When rhombohedral Al(PF$_{6}$)$_{3}$ (R32, #155) is calculated with r²SCAN+rVV10, the bulk modulus is 13 GPa. When electrons in monoclinic Sb$_{2}$S$_{3}$ (C2/m, #12) is calculated with r²SCAN with spin–orbit coupling, the Seebeck coefficient at 600 K (doping 1e+18 per cm³) is -582 μV/K, the Seebeck coefficient at 600 K (doping 1e+19 per cm³) is -385 μV/K, the Seebeck coefficient at 600 K (doping 1e+20 per cm³) is -196 μV/K and the Seebeck coefficient at 600 K (doping 1e+21 per cm³) is -46 μV/K. We ran r²SCAN+rVV10 on Sc5Te6 (C2/m) and found that its elastic constant (C11) is 104 GPa, its elastic constant (C12) is 26.6 GPa, its elastic constant (C13) is 39.3 GPa, its elastic constant (C22) is 104 GPa, its elastic constant (C23) is 38.0 GPa and its elastic constant (C33) is 91.2 GPa. We ran HSE06 hybrid DFT on Ag2InGaO4 (P-3m1) and found that its electronic permittivity is 4.85, its refractive index is 2.20, its birefringence is 0.070, its reflectance below the gap is 0.141 and its electronic polarisability is 14.3 Å³ per formula unit. When the Te self-interstitial (Te$_\text{i}$) in tetragonal Li$_{8}$N$_{2}$Te (I4$_{1}$md, #109) is calculated with r²SCAN with HSE06 band edges (remark: further charges may be stable), the unpaired electrons (charge 0) is 0.00, the unpaired electrons (charge -1) is 1 and the unpaired electrons (charge -2) is 0.00. We ran r2SCAN meta-GGA on C15 HfFe$_{2}$ and found that its permittivity at 633 nm (ε1) is 2.3 and its permittivity at 633 nm (ε2) is 32. We ran r²SCAN+U+rVV10 on rhombohedral CsCr(NH$_{3}$)$_{6}$(ClO$_{4}$)$_{2}$Cl$_{2}$ (R-3, #148) and found that its nearest neighbours (N–H) is 1.02 Å, its nearest neighbours (O–Cl) is 1.45 Å, its nearest neighbours (Cr–N) is 2.08 Å, its nearest neighbours (H–Cl) is 2.35 Å and its nearest neighbours (Cs–O) is 3.05 Å. We ran r²SCAN with HSE06 band edges on a substitutional Si impurity at the P site (Si$_\text{P}$) in hexagonal CaIn$_{2}$P$_{2}$ (calcium indium phosphide) (P6$_{3}$/mmc, #194) (in the growth that favours it most) and found that its formation energy with Fermi level at valence band top (charge 0) is 0.85 eV and its formation energy with Fermi level at valence band top (charge -1) is 0.86 eV. When BaScThZrN4 (P2/m) is calculated with r2SCAN meta-GGA, the energy of formation is -1.58 eV/atom. We ran r2SCAN meta-GGA on tetragonal CaAu$_{2}$GaSn intermetallic (P4/nmm, #129) and found that its reflectance (450 nm) is 53 %, its reflectance (550 nm) is 61 %, its reflectance (633 nm) is 64 % and its reflectance (650 nm) is 65 %. When tetragonal Zr$_{2}$Ag$_{3}$ intermetallic (P4/nmm, #129) (-2% biaxial strain in the (100) plane) is calculated with r2SCAN meta-GGA, the lowest optical phonon at the zone centre (negative if imaginary) is 52.10 cm⁻¹. We ran PBEsol+DMFT at 600 K with a fixed double counting on orthorhombic CoNiSi (cobalt nickel silicide) (Pnma, #62) (double counting: fixed, bands: pbesol, kelvin: 600) and found that its magnetic ions' share of the states at the poorer edge of the gap by DMFT, taken as 0 if there is no gap or a wide band sets it is 0.00 %.